Within r2SCAN+rVV10, Fr2SeI4 (space group I4/mmm) is found to have an effective hole mass parallel to the ab plane of 4.8 mₑ and a hole effective mass along the c axis of 30 mₑ.

Within r2SCAN, CaCo2Zn9 (space group #141) is found to have a magnetic moment per atom of 0.00 μB/atom.